Computed values

[r2SCAN+U] tetragonal O4VW (space group I4_1md, no. 109) (remark: In frozen waves, with the same functional and other k-points, the mode nearest to the one at 103i cm⁻¹ lies at 85i, so that frequency is doubtful): B_0 = 232 GPa